DFT results

Cd2Br3F [C2/m]
functional: HSE06
calculated lowest direct bandgap: 4.08 eV
calculated band gap in the presence of spin-orbit coupling: 4.00 eV